Simulation summary

[DFT (LDA)] Cs3NaCl4 [Pm-3m]: unit cell volume = 283.3 Å³, number of formula units Z = 1